orthorhombic SrAgLiCl₄ (Imma) by r2SCAN+rVV10 → distance to the next valence band 0.00 eV